Crystal	Symmetry	Case	Functional	Remark	Result	experiment
tetragonal La<sub>2</sub>Pt<sub>4</sub>CuP<sub>3</sub>	P-4m2	-	r²SCAN	-	average imaginary part of the interband relative permittivity (800–2500 nm) 23	-
hexagonal Ni<sub>2</sub>SnTe	P-6m2	-	r²SCAN	-	reflectance at a wavelength of 450 nm 48 %; reflectance at a wavelength of 550 nm 48 %; reflectance at a wavelength of 633 nm 49 %; reflectance at a wavelength of 650 nm 49 %	-
orthorhombic Cs<sub>2</sub>PbBr<sub>3</sub>Cl	Immm	-	r²SCAN+rVV10	-	convex hull distance ΔE<sub>hull</sub> 27 meV/atom; cohesive energy (E<sub>coh</sub>) 3.20 eV/atom; density ρ 4.22 g/cm^3; formation energy per atom including spin-orbit coupling -1.669 eV/atom	-
K2PbO3	Cmc21	-	r²SCAN	-	band gap pressure coefficient 31.9 meV/GPa; calculated change in band gap per unit volumetric strain -1.39 eV; calculated a<sub>V</sub> (lowest direct gap) -1.39 eV; bulk modulus B 43.5 GPa	-
Nb6VW2	C2/m	-	r²SCAN	-	CIELAB lightness L* 81; a* (CIELAB colour) 1; b* (CIELAB color) 1; CIE 1976 a,b chroma 1	-
trigonal KMnVCl<sub>6</sub>	P312	-	r²SCAN+U+rVV10	-	m(Mn) 4.49 μ_B; m(V) 1.77 μ_B	-
tetragonal As<sub>2</sub>O<sub>5</sub>	P4<sub>1</sub>2<sub>1</sub>2	(100)-oriented surface, outermost layer 2 O, subsurface As, from the bulk band edges	HSE06	-	E<sub>vac</sub> − E<sub>CBM</sub> 7.10 eV	-
orthorhombic CsTbCdSe<sub>3</sub>	Cmcm	-	r²SCAN+rVV10	-	RMS atomic displacement (Cd, a axis, 298 K) 0.112 Å; u<sub>rms</sub>(Cd) along b at 298 K 0.143 Å; u<sub>rms</sub> of Cd along c at 298 K 0.103 Å; RMS atomic displacement (Se, a axis, 298 K) 0.105 Å; u<sub>rms</sub>(Se) along b at 298 K 0.116 Å; u<sub>rms</sub> of Se along c at 298 K 0.105 Å	-
tetragonal PbHg<sub>4</sub>F<sub>10</sub>	I4/m	-	r²SCAN	-	average Bader charge of Pb 1.66 e; average Bader charge of Hg 1.37 e; average Bader charge of F -0.71 e	-
rhombohedral Lu<sub>2</sub>O<sub>3</sub>	R-3c	-	r²SCAN	-	percentage lattice strain Δa/a at 1% volume dilatation 0.25; Δc/c<sub>0</sub> in percent at a ΔV/V<sub>0</sub> of 1% 0.51	-
orthorhombic YRhZn	Cmcm	-	r²SCAN	-	compression modulus 110 GPa	-
tetragonal BaRuN	P4<sub>2</sub>/mmc	-	MS-B86bl	doubtful: it includes the strain energy of another functional's geometry	heat of formation -0.08 eV/atom	-
rhombohedral SnNb<sub>3</sub>(PO<sub>4</sub>)<sub>6</sub>	R3	-	r²SCAN	-	heat of formation -2.52 eV/atom	-
orthorhombic Ni<sub>4</sub>Pt<sub>3</sub>	Immm	-	r²SCAN	-	shear elastic modulus 95.8 GPa; modulus of elasticity in tension 252 GPa; ν 0.32; density ρ 15.2 g/cm^3; bulk modulus B 230 GPa; Ranganathan–Ostoja-Starzewski anisotropy index 0.65	-
monoclinic Cs<sub>2</sub>Li<sub>2</sub>SrF<sub>7</sub>	C2/m	-	r²SCAN	-	saturation magnetic polarisation J<sub>s</sub> 0.063 T; P(E<sub>F</sub>) -100 %	-
hexagonal Pt<sub>2</sub>Ge (10-10) on top of tetragonal WSi<sub>2</sub> (001)	-	-	r²SCAN+rVV10	-	work of separation (WoS) 3.71 J/m2; shortest nearest-neighbour distance across the interface 2.23 Å; contact potential difference 0.56 eV	-
cubic Hf<sub>3</sub>InN	Pm-3m	-	GGA-PBEsol	-	lowest zone-center optical phonon frequency (negative if imaginary) 95.19 cm⁻¹	-
Pnma SrHfO3(010) on Fd-3m Ge(100)	-	-	r²SCAN+rVV10 with HSE06 band edges	this method missed its lab check	valence band offset (SrHfO<sub>3</sub> relative to Ge) -3.52 eV; conduction band offset (SrHfO<sub>3</sub> relative to Ge) 1.55 eV	the interface of SrHfO3 with Ge: valence band offset 3.27 eV (Ge's edge is the higher)
Li2RuTeO6	Pnn2	-	r²SCAN shifted to the HSE06 gap	-	calculated absorption onset energy minus bandgap 0.04 eV; direct absorption onset at α = 10 μm⁻¹ 1.80 eV; ideal PCE at 0.5 μm absorber thickness (direct transitions only) 23.8 %	-
tetragonal AgO	P4<sub>2</sub>/mmc	-	GGA-PBEsol	-	compression modulus 122 GPa	-
Pt(001) on Si2N2O(110) (sinoite structure)	-	-	r²SCAN+rVV10	this method failed its lab check	interfacial cleavage energy 2.13 J/m2; metal–substrate work of adhesion W<sub>a</sub> (not exceeding 2σ_metal) 2.13 J/m2; θ<sub>c</sub> 98 deg	-
monoclinic V<sub>2</sub>O<sub>3</sub>	-	-	r²SCAN	-	Néel temperature 277 K; mean-field ordering temperature 447 K; energy span of the magnon dispersion 173 meV; max. magnon speed 27 km s⁻¹	Néel temperature 150 K (monoclinic, approximate, coincides with first-order monoclinic-corundum transition)
orthorhombic C<sub>4</sub>H<sub>8</sub>AgNO<sub>2</sub>S	P2<sub>1</sub>2<sub>1</sub>2<sub>1</sub>	-	r²SCAN+rVV10	-	Ag 4d orbital occupancy per atom 9.8; occupied Ag 4d band centre relative to the VBM -2.33 eV; C 2p orbital occupancy per atom 2.6; occupied C 2p band centre relative to the VBM -6.11 eV; O 2p orbital occupancy per atom 4.7; occupied O 2p band centre relative to the VBM -4.05 eV	-
trigonal Ca<sub>3</sub>N<sub>2</sub>	P-3m1	-	r²SCAN+SOC	-	VB spin splitting 0.00 meV; valence-band spin-splitting constant 0.00 eV Å; spin splitting of the conduction band 0.00 meV; conduction-band spin-splitting constant α 0.00 eV Å	-
CoSn(BO3)2	R-3	-	r²SCAN+U	-	elastic modulus c<sub>11</sub> 354 GPa; elastic modulus c<sub>12</sub> 133 GPa; elastic modulus c<sub>13</sub> 101 GPa; elastic modulus c<sub>33</sub> 208 GPa; elastic modulus c<sub>44</sub> 66.6 GPa; elastic modulus c<sub>14</sub> 19.6 GPa	-
trigonal Cs<sub>3</sub>K(NO<sub>3</sub>)<sub>2</sub>	P-3m1	-	r²SCAN	-	convex hull distance ΔE<sub>hull</sub> 29 meV/atom; cohesive energy (E<sub>coh</sub>) 3.51 eV/atom; density ρ 3.82 g/cm^3	-
sulvanite-type Cu<sub>3</sub>TaSe<sub>4</sub>	P-43m	-	HSE06	-	total magnetic moment per atom 0.00 μB per atom	-
monoclinic Rh<sub>3</sub>Cu<sub>7</sub>	C2/m	-	r²SCAN	-	closest Rh–Cu contact distance 2.55 Å; smallest copper–copper separation d<sub>min</sub> 2.56 Å	-
orthorhombic Rb<sub>2</sub>TeSe<sub>2</sub>	Cmc2<sub>1</sub>	temp. 300 K	r²SCAN+rVV10	-	third- to second-order force ratio F<sub>3</sub>/F<sub>2</sub> in percent at classical thermal displacements 29; percent of heat-carrying phonon scattering due to four-phonon processes 11; percentage of lattice thermal conductivity from wave-like tunnelling 17	-
orthorhombic Nb<sub>4</sub>Mo<sub>3</sub>Ir	Pmmm	-	r²SCAN	-	real part of the relative permittivity at 633 nm -11; imaginary part of the relative permittivity at 633 nm 36	-
tetragonal UCo<sub>2</sub>Ge<sub>2</sub>	I4/mmm	(001) plane strained biaxially by +0.8%	LDA	doubtful: the cell isn't fully relaxed	near-Fermi-level density of states (DOS, window half-width ≈ 0.2 eV) 1.851 states/eV per atom; spin polarisation of the electronic states near the Fermi level 60.74 %; maximum atom-resolved spin moment 1.219 μ_B; energy relative to the unstrained structure 1.166 meV/atom; ⟨σ<sub>∥</sub>⟩ (tension positive) 2.151 GPa	-
monoclinic SrGe<sub>2</sub>Br<sub>5</sub>Cl	Cm	-	MS1	doubtful: it includes the strain energy of another functional's geometry	heat of formation -1.17 eV/atom	-